Computed values

AsGeRu2Sr (space group Cm, no. 8) / DFT-LDA (remark: doubtful: it includes the strain energy of another functional's geometry) / energy difference ΔE with respect to the I4mm ordered configuration: 5.311 meV atom⁻¹